First-principles data

FeCuLu2O5 in Pmn21, no. 31 by DFT-r2SCAN → volumetric mass density 7.74 g/cm³, formation energy ΔEcp relative to the most competing phases 16 meV atom⁻¹, atomization energy per atom 6.17 eV per atom
jadeite (AlNaSi2O6) by DFT-r2SCAN → volumetric mass density 3.34 g/cm³, formation energy ΔEcp relative to the most competing phases -6 meV atom⁻¹, atomization energy per atom 6.11 eV per atom; vs experimental value: density = 3.3 g/cm³ (jadeite, 298 K)
MnAg2Te2 in Cc, no. 9 by r²SCANh → volumetric mass density 6.35 g/cm³
InCsBr3 in Fm-3m, no. 225 by r²SCAN+rVV10 → volumetric mass density 4.38 g/cm³, formation energy ΔEcp relative to the most competing phases 22 meV atom⁻¹, atomization energy per atom 2.99 eV per atom
CoK2O2 in Pnma, no. 62 by r²SCAN+rVV10 → volumetric mass density 3.04 g/cm³, atomization energy per atom 3.81 eV per atom
FeRbO3 in P63/mmc, no. 194 by r²SCAN+U → volumetric mass density 4.13 g/cm³, formation energy ΔEcp relative to the most competing phases 113 meV atom⁻¹
Hf2BiAgO6 in R3, no. 146 by DFT-r2SCAN → volumetric mass density 9.47 g/cm³, atomization energy per atom 6.05 eV per atom
caesium silver antimony iodide in P-3m1, no. 164 by r²SCAN+rVV10 → volumetric mass density 4.99 g/cm³, formation energy ΔEcp relative to the most competing phases 11 meV atom⁻¹, atomization energy per atom 2.57 eV per atom
uranium dibismuthide in P4/nmm, no. 129 by r²SCAN+rVV10 → volumetric mass density 11.96 g/cm³, formation energy ΔEcp relative to the most competing phases -34 meV atom⁻¹, atomization energy per atom 3.97 eV per atom, total density of states (TDOS) at EF 0.63 per eV per atom; vs experimental value: density = 12.38 g/cm³ (tetragonal)
ThLiGe in I4/mmm, no. 139 by DFT-r2SCAN → volumetric mass density 7.37 g/cm³, atomization energy per atom 4.38 eV per atom, total density of states (TDOS) at EF 0.59 per eV per atom
SnScCsSe4 in Pmma, no. 51 by r²SCAN+rVV10 → volumetric mass density 4.49 g/cm³, atomization energy per atom 4.02 eV per atom
InC2N3 in P-1, no. 2 by optB86b-vdW → volumetric mass density 3.16 g/cm³
SnZrO3 in C2/m, no. 12 by DFT-PBE → volumetric mass density 4.10 g/cm³, formation energy ΔEcp relative to the most competing phases 76 meV atom⁻¹, atomization energy per atom 6.23 eV per atom
WMo4B3 in I4/mcm by DFT-PBE → volumetric mass density 10.46 g/cm³, formation energy ΔEcp relative to the most competing phases 45 meV atom⁻¹, atomization energy per atom 6.89 eV per atom, total density of states (TDOS) at EF 0.50 per eV per atom
Zr2O3 in Pnma by DFT-PBE → volumetric mass density 6.74 g/cm³, atomization energy per atom 7.37 eV per atom, total density of states (TDOS) at EF 0.34 per eV per atom
Ru2BaC2 in I4/mmm, no. 139 by DFT-r2SCAN → volumetric mass density 7.36 g/cm³, atomization energy per atom 5.92 eV per atom, total density of states (TDOS) at EF 0.45 per eV per atom
ZnC2H6 in Pnnm, no. 58 by r²SCAN+rVV10 → volumetric mass density 1.87 g/cm³, formation energy ΔEcp relative to the most competing phases 164 meV atom⁻¹, atomization energy per atom 3.51 eV per atom
RuPo2 in F-43m by r²SCAN+rVV10 → volumetric mass density 10.64 g/cm³, atomization energy per atom 3.81 eV per atom, total density of states (TDOS) at EF 0.868 per eV per atom
caesium tetrachlorogallate in I41/amd, no. 141 by DFT-PBE → volumetric mass density 2.27 g/cm³, formation energy ΔEcp relative to the most competing phases 23 meV atom⁻¹, atomization energy per atom 3.07 eV per atom
hexagonal lithium cadmium borate by r²SCAN+rVV10 → volumetric mass density 4.62 g/cm³, formation energy ΔEcp relative to the most competing phases -1 meV atom⁻¹, atomization energy per atom 5.14 eV per atom; vs experimental value: density = 4.5 g/cm³ (hexagonal, single crystal)
FeVSb2 in P-3m1, no. 164 by DFT-r2SCAN → volumetric mass density 7.33 g/cm³, formation energy ΔEcp relative to the most competing phases 101 meV atom⁻¹, atomization energy per atom 3.64 eV per atom, total density of states (TDOS) at EF 0.63 per eV per atom
Cs2FeF6 in I4/mmm by r²SCAN+U → volumetric mass density 4.01 g/cm³, formation energy ΔEcp relative to the most competing phases -35 meV atom⁻¹
ScInTeSe in R3m by r²SCAN+rVV10 → volumetric mass density 5.51 g/cm³, formation energy ΔEcp relative to the most competing phases 73 meV atom⁻¹, atomization energy per atom 4.18 eV per atom, total density of states (TDOS) at EF 0.03 per eV per atom
SrTlF3 in P21/m, no. 11 by DFT-r2SCAN → volumetric mass density 5.56 g/cm³, atomization energy per atom 4.54 eV per atom
ThCr3Cs2O12 in R32, no. 155 by DFT-PBEsol → volumetric mass density 3.89 g/cm³
Li2B4O7 in I41cd by DFT-r2SCAN → volumetric mass density 2.41 g/cm³, formation energy ΔEcp relative to the most competing phases 1 meV atom⁻¹, atomization energy per atom 6.27 eV per atom; vs experimental value: density = 2.44 g/cm³ (diomignite, natural mineral, directly measured)
MnNbSi in P-62m, no. 189 by DFT-r2SCAN → volumetric mass density 6.78 g/cm³, formation energy ΔEcp relative to the most competing phases 11 meV atom⁻¹, atomization energy per atom 5.38 eV per atom, total density of states (TDOS) at EF 0.56 per eV per atom
LiNa7O4 in P42/mmc, no. 131 by DFT-r2SCAN → volumetric mass density 2.44 g/cm³, atomization energy per atom 3.10 eV per atom
IrTlSe3 in Cmcm, no. 63 by r²SCAN+rVV10 → volumetric mass density 8.69 g/cm³, formation energy ΔEcp relative to the most competing phases 48 meV atom⁻¹, atomization energy per atom 3.96 eV per atom, total density of states (TDOS) at EF 0.11 per eV per atom
Bi2Au3K3 in Pmmn, no. 59 by r²SCAN+rVV10 → volumetric mass density 7.03 g/cm³, formation energy ΔEcp relative to the most competing phases 77 meV atom⁻¹, atomization energy per atom 2.74 eV per atom
Pt4ZnGaSi in P4/mmm by DFT-PBEsol → volumetric mass density 15.22 g/cm³, total density of states (TDOS) at EF 0.21 per eV per atom
AlInCs2Cl6 in Fm-3m, no. 225 by r²SCAN+rVV10 → volumetric mass density 3.45 g/cm³, formation energy ΔEcp relative to the most competing phases 47 meV atom⁻¹, atomization energy per atom 3.51 eV per atom